Simulation summary

Task: estimate the r2SCAN meta-GGA result for W2AuPd3 (space group Pmm2) (remark: without LO-TO splitting).
Answer: top zone-centre optical mode 214 cm^-1

Task: estimate the optB88-vdW result for Sr2IrNi (space group R3m).
Answer: computed VBM–CBM gap 0.00 eV

Q: What does r2SCAN meta-GGA give for Bi2OF4 (space group C2/c)?
A: The bulk modulus is 54 GPa.

Q: What does r²SCAN with HSE06 band edges give for the Li_{Mg} defect in Sr2MgTeO6 (space group C2/m) (growth conditions most conducive to defect formation)?
A: The E_form (E_F at midgap) is -0.23 eV.